{"formula": "RbCrH2F6", "sg": "No. 15", "xc": "HSE06", "sizes of the largest moments within atomic spheres (Cr) [μB]": 2.40}